{"formula": "tetragonal Sn₄GaMg₄", "sg": "I4/mmm", "xc": "r2SCAN", "unit-cell volume (Z = 2) [Å³]": 415.6}
{"formula": "rhombohedral PbInTlCaCl₆", "sg": "R3", "xc": "HSE06", "cell volume V (hexagonal axes, Z = 3) [Å³]": 982.5, "volume per atom [Å³]": 32.75}
{"formula": "monoclinic Au₄Pd₃Ti₂", "sg": "C2/m", "xc": "PBEsol", "conventional cell volume [Å³]": 280.6, "number of formula units Z": 2, "volume per atom [Å³]": 15.59}
{"formula": "monoclinic SnInAg₂Cl₈", "sg": "P2/m", "xc": "r2SCAN+rVV10", "volume of the conventional unit cell [Å³]": 300.8, "number of formula units Z": 1}
{"formula": "Ca4MgPdSi2", "sg": "I4/mcm", "xc": "r2SCAN", "volume of the conventional unit cell [Å³]": 752.6, "number of atoms in the cell": 32}
{"formula": "orthorhombic ZnCu₂Mn₂Hf", "sg": "Imm2", "xc": "r2SCAN", "cell volume V [Å³]": 158.2, "number of atoms in the cell": 12}
{"formula": "orthorhombic PdRb₂F₃I", "sg": "Amm2", "xc": "optB88-vdW", "volume of the conventional unit cell [Å³]": 324.8, "number of atoms in the cell": 14}
{"formula": "spinel MgY₂S₄", "xc": "HSE06", "unit cell volume [Å³]": 1380, "number of formula units Z": 8}
{"formula": "orthorhombic Fe₂SrOSe₂", "sg": "Pmmn", "xc": "r2SCAN", "volume of the conventional unit cell (12 atoms) [Å³]": 246.6}
{"formula": "trigonal ordered Si₀.₅Ge₀.₅", "sg": "P3m1", "xc": "GFN1-xTB (tight binding)", "volume of the unit cell (8 atoms) [Å³]": 184.9}
{"formula": "tetragonal ordered K₀.₅Rb₀.₅SnI₃", "sg": "P4/mmm", "xc": "PBEsol", "unit cell volume [Å³]": 463.7, "number of atoms in the cell": 10}
{"formula": "monoclinic ordered Ga₀.₂₅Al₀.₇₅Sb", "sg": "Cm", "xc": "PET-OMAD-S (machine-learned potential)", "conventional cell volume (16 atoms) [Å³]": 463.8, "volume per atom [Å³]": 28.99}